DFT results

- Y8RhCu2 [C2/m]: DFT (r2SCAN) average Bader charge of Y 1.08 e, average Bader charge of Rh -3.39 e, average Bader charge of Cu -2.63 e
- orthorhombic BaZnF4(010)/rhombohedral CdCN2(01-12) junction: r²SCAN+rVV10 W_sep 0.47 J m⁻², minimum interfacial distance 2.34 angstrom, interface dipole -0.44 eV
- α-AlLi5O4, Li-on-Al antisite defect, growth conditions giving the lowest defect formation energy: r²SCAN with HSE06 band edges (remark: further charges may be stable) defect formation energy E^f for a mid-gap Fermi level 0.78 eV
- C4Ho4Ni13 [Cmmm, No. 65]: DFT (r2SCAN) electron occupation of the 5d subshell per holmium atom 2.2, holmium 5d band centre (filled states only, Fermi level at zero) -2.94 eV, electron occupation of the 3d subshell per nickel atom 8.8, nickel 3d band centre (filled states only, Fermi level at zero) -2.18 eV, electron occupation of the 2p subshell per carbon atom 3.5, carbon 2p band centre (filled states only, Fermi level at zero) -5.65 eV
- Co5Fe5Mo2Y [P-1, No. 2]: DFT (r2SCAN) (remark: 29% if the elements aren't told apart) relative area of the most exposed facet family in the Wulff construction 11 %
- TiNi6Ge6 [P6/mmm]: PET-OMat-S (machine-learned potential) lowest zone-center optical phonon frequency (negative if imaginary) -60.36 1/cm
- Fe2CoSi [Pmmm]: DFT (r2SCAN) PDOS(EF) of iron 3d orbitals per eV per atom of Fe 0.56, PDOS(EF) of cobalt 3d orbitals per eV per atom of Co 0.57, PDOS(EF) of silicon 3p orbitals per eV per atom of Si 0.19
- Ti4AuC2Sb [P-6m2]: DFT (r2SCAN) electron occupation of the 3d subshell per titanium atom 2.8, titanium 3d band centre (filled states only, Fermi level at zero) -2.55 eV, electron occupation of the 5d subshell per gold atom 9.6, gold 5d band centre (filled states only, Fermi level at zero) -4.68 eV, electron occupation of the 2p subshell per carbon atom 3.4, carbon 2p band centre (filled states only, Fermi level at zero) -3.59 eV
- BaCaPdSi3 [Fmmm]: DFT (r2SCAN) reflectivity at 450 nm 36 %, reflectivity at 550 nm 35 %, reflectivity at 633 nm 38 %, reflectivity at 650 nm 39 %
- NdSe2 [P21/c]: r²SCAN+rVV10 elastic constant C44 64.5 GPa, elastic constant C55 34.1 GPa, elastic constant C66 35.4 GPa, elastic constant C15 0.0 GPa, elastic constant C25 1.7 GPa, elastic constant C35 3.2 GPa
- P2SSeTe2 [P-1, No. 2]: rev-vdW-DF2 calculated band gap 0.51 eV
- Al2CaGe2O8 [P-3, No. 147], holes: r²SCAN + SOC (remark: The holes are so heavy that they may hop rather than move in bands, which the calculation assumes) S (600 K, doping 1e+18 cm⁻³) 822 uV/K, S (600 K, doping 1e+19 cm⁻³) 624 uV/K, S (600 K, doping 1e+20 cm⁻³) 426 uV/K, S (600 K, doping 1e+21 cm⁻³) 226 uV/K
- Ba2CdZnAs2F2 [P-4m2]: r²SCAN + SOC SOC-induced valence-band spin splitting 0.00 meV, conduction-band spin splitting 0.00 meV, conduction-band spin-splitting coefficient α 0.06 eV Å
- Cs2NaErCl6 [Fm-3m]: hybrid DFT (HSE06) (remark: 4f levels left out) calculated smallest valence-to-conduction band separation at the same k-point 6.71 eV
- CoGe2 [I4/mcm, No. 140]: MS-PBEl N(E) within ~0.2 eV of EF 0.406 states/eV per atom
- Cu2O24P6SbTi3 [R3, No. 146]: hybrid DFT (HSE06) calculated smallest valence-to-conduction band separation at the same k-point 1.34 eV, calculated energy gap including spin-orbit interaction 1.30 eV
- NiPd2Pt [P4mm, No. 99]: r²SCAN + SOC μ₀M_spin 0.41 T
- chalcopyrite BeP2Si, P-on-Si antisite defect: r²SCAN with HSE06 band edges (+1/0) CTL above the VBM 1.81 eV, (+1/0) CTL below the CBM 0.06 eV
- WC-type TeZr, for T = 300 K: DFT (r2SCAN) (remark: metallic, and in good metals electrons carry most of the heat; the lattice part leaves out scattering by electrons, so may be too high) κL along a 19 W/mK, lattice thermal conductivity κl in the b direction 19 W/mK, κph ∥ c 37 W/mK
- TiVSb [I4/mmm]: DFT (r2SCAN) reflectivity at 450 nm 40 %, reflectivity at 550 nm 48 %, reflectivity at 633 nm 51 %, reflectivity at 650 nm 52 %
- Fe2Mn5 [C2/c, No. 15]: DFT (r2SCAN) ΔHf 0.08 eV per atom
- BaF5Sb [Pbcm, No. 57], for T = 300 K: DFT (r2SCAN) third-order anharmonic force in classically sampled thermal configurations as a percent of the harmonic force 21, 4ph percentage of the scattering rate of heat-carrying modes 18, wave-like tunneling share of κL in percent 37
- Ag2C2O5 [P1, No. 1]: DFT (r2SCAN) average Bader charge of Ag 0.75 e, average Bader charge of C 2.32 e, average Bader charge of O -1.23 e
- AsEr [Fm-3m, No. 225], holes: hybrid DFT (HSE06) maximum S²σ/τ at 300 K 1.8 ×10¹⁰ W/(m K² s), maximum S²σ/τ at 600 K 5.5 ×10¹⁰ W/(m K² s), maximum S²σ/τ at 900 K 9.8 ×10¹⁰ W/(m K² s)